Crystal	Symmetry	Functional	Result
Ir3Co2	Cmmm	PET-OMat-S (machine-learned potential)	unit-cell volume (Z = 2) 131.6 Å³
rhombohedral AlIn6P4As3	R3m	DFT-LDA	conventional cell volume (hexagonal axes) 1072 Å³; number of formula units Z 3
monoclinic PaBa2Sb3	C2/m	r2SCAN+rVV10	volume of the unit cell 907.9 Å³; number of formula units Z 4; volume per atom 37.83 Å³
In2Ga4P3As3	P3m1	GGA-PBEsol	cell volume V 277.4 Å³; number of formula units Z 1
orthorhombic Co3IrSi8	Cmmm	GGA-PBEsol	conventional cell volume 315.7 Å³; number of formula units Z 2
trigonal Co9WTaTi	P3m1	r²SCAN	volume of the unit cell 136.2 Å³; number of atoms in the cell 12
monoclinic Cu2Pt2AsPS4	Cm	r2SCAN+SOC	unit-cell volume 340.5 Å³; number of atoms in the cell 20
orthorhombic Ag2RuSc3	Cmmm	r²SCAN	unit cell volume (24 atoms) 447.1 Å³
Heusler CuNi2Sb	-	r²SCAN	conventional cell volume (Z = 4) 208.0 Å³
tetragonal Pd4Sr2P3	I-4m2	GGA-PBEsol	unit cell volume (Z = 2) 332.7 Å³
tetragonal Tl5Ti4Sc	P4/mmm	GGA-PBEsol	conventional cell volume 196.5 Å³; number of atoms in the cell 10
CdS	P63mc	r²SCAN	unit cell volume 407.3 Å³; number of atoms in the cell 16